First-principles data

Calculations on K2In3 (I4/mmm) with PBEsol yield a unit cell volume of 696.9 Å³ and a number of atoms in the cell of 20. With r²SCAN, we obtain for lutetium niobate (C2/m) a cell volume of 354.7 Å³ and a number of atoms in the cell of 24. Calculations on LaAg3AuIn (R3m) with r²SCAN yield a cell volume (hexagonal axes) of 380.6 Å³ and a number of atoms in the cell of 18. Calculations on copper indium oxide (P3m1) with MACE-MPA-0 (machine-learned potential) yield a cell volume V (Z = 1) of 58.01 Å³. Calculations on TiMoGe (Pnma) with PET-OMat-S (machine-learned potential) yield a conventional cell volume (Z = 4) of 191.7 Å³. Calculations on HfTi2N4 (C2/m) with r²SCAN yield a conventional cell volume of 161.7 Å³ and a number of formula units Z of 2. With r²SCAN, we obtain for NbVW (P4/nmm) a unit cell volume (6 atoms) of 94.08 Å³ and a volume per atom of 15.68 Å³. Calculations on LaNi (Cmcm) with r²SCAN yield a unit-cell volume of 181.8 Å³, a number of atoms in the cell of 8 and a volume per atom of 22.72 Å³. Calculations on Sc4AsSe4 (C2/m) with HSEsol yield a cell volume of 389.0 Å³ and a number of formula units Z of 2. Calculations on MoBTe3 (P-3m1) with r2SCAN+D4 yield a unit cell volume (10 atoms) of 239.4 Å³. With PET-OMat-S+D3(BJ) (machine-learned potential), we obtain for YAl7N8 (Cmmm) a unit cell volume (32 atoms) of 289.6 Å³. With r²SCAN, we obtain for zincblende cadmium sulphide (F-43m) a cell volume (8 atoms) of 202.7 Å³.